DFT results

crystal & symmetry & theory & result \\
\hline
NiPd₁₄Ag & Amm2 & DFT (r2SCAN) & nearest neighbours (Ni–Pd) 2.70 Å; nearest neighbours (Pd–Pd) 2.72 Å; nearest neighbours (Pd–Ag) 2.75 Å \\
Cs3LiCu2Br8 & P-3m1 & r²SCAN+rVV10 & nearest neighbours (Cu–Br) 2.32 Å; nearest neighbours (Li–Br) 2.72 Å; nearest neighbours (Cs–Br) 3.48 Å \\
Ba₄AsS₂ & Cmcm & r²SCAN+rVV10 & nearest neighbours (Ba–S) 3.09 Å; nearest neighbours (Ba–As) 3.31 Å \\
Ba3PuTi2O9 & P-3m1 & r²SCAN+U & nearest neighbours (Ti–O) 1.96 Å; nearest neighbours (Pu–O) 2.21 Å; nearest neighbours (Ba–O) 2.84 Å \\
Rb₄V₃F₁₀ & I4/mmm & r²SCAN+U & nearest neighbours (V–F) 2.08 Å; nearest neighbours (Rb–F) 2.80 Å \\
La₂Cu₂As₃O & P2₁/m & DFT (r2SCAN) & nearest neighbours (La–O) 2.37 Å; nearest neighbours (Cu–As) 2.42 Å; nearest neighbours (As–As) 2.57 Å; nearest neighbours (La–As) 3.09 Å \\
BaSr3In & P21/c & DFT (r2SCAN) & nearest neighbours (Sr–In) 3.37 Å; nearest neighbours (Ba–In) 3.67 Å \\
K₃Pa₂PuTe₆ & C2/m & r²SCAN+rVV10 & nearest neighbours (Pa–Te) 3.13 Å; nearest neighbours (Pu–Te) 3.18 Å; nearest neighbours (K–Te) 3.45 Å \\
CsIn₂MoF₈ & P1̄ & r²SCAN+U & nearest neighbours (In–F) 1.98 Å; nearest neighbours (Mo–F) 2.06 Å; nearest neighbours (Cs–F) 3.13 Å \\
RhPd3As8 & R-3 & DFT (r2SCAN) & nearest neighbours (As–As) 2.41 Å; nearest neighbours (Rh–As) 2.46 Å; nearest neighbours (Pd–As) 2.51 Å \\
MgIn₂Sn₃ & Cmmm & DFT (r2SCAN) & nearest neighbours (Mg–Sn) 3.04 Å; nearest neighbours (In–Sn) 3.12 Å \\
La₂AgPdO₆ & P1̄ & DFT (r2SCAN) & nearest neighbours (Pd–O) 2.01 Å; nearest neighbours (Ag–O) 2.12 Å; nearest neighbours (La–O) 2.40 Å \\
Si₃C & P4̄m2 & DFT (r2SCAN) & nearest neighbours (Si–C) 1.99 Å; nearest neighbours (Si–Si) 2.27 Å \\
RbHgFe₂Cl₈ & C2/m & r²SCAN+U+rVV10 & nearest neighbours (Fe–Cl) 2.19 Å; nearest neighbours (Hg–Cl) 2.91 Å; nearest neighbours (Rb–Cl) 3.20 Å \\
Ba₂CuMgSb₂F₁₄ & P1̄ & DFT (r2SCAN) & nearest neighbours (Cu–F) 1.85 Å; nearest neighbours (Mg–F) 1.91 Å; nearest neighbours (Sb–F) 2.01 Å; nearest neighbours (Ba–F) 2.49 Å \\
TaTeCl₉ & P1̄ & r²SCAN+rVV10 & nearest neighbours (Ta–Cl) 2.28 Å; nearest neighbours (Te–Cl) 2.32 Å \\